r2SCAN+rVV10 run on NbTe4 in #130 finished: energy above the convex hull = 0.0 meV/atom, cohesive energy Ec = 3.74 eV per atom, DOS at the Fermi level = 0.15 per eV per atom, bare Sommerfeld coefficient = 1.75 mJ/(mol K²), crystal density = 6.75 g/cm3, formation energy per atom including spin-orbit coupling = -0.379 eV per atom
r²SCAN run on 6H-Ba3Ir2O9Sm finished: energy above the convex hull = 0.0 meV/atom, DOS at the Fermi level = 0.28 per eV per atom, bare Sommerfeld coefficient = 10.1 mJ/(mol K²), crystal density = 8.09 g/cm3, non-4f contribution to the total magnetic moment = 0.96 μB per formula unit, formation energy per atom including spin-orbit coupling = -2.336 eV per atom